Computed values

Cs2Li3GaO4 (No. 72), ion: Li, by: vacancy by the learned potential PET-MAD (on structures that it relaxed and DFT didn't) -> migration barrier for Li by vacancies, by a learned potential 0.35 eV, migration barrier for Li by vacancies in all three directions, by a learned potential 2.91 eV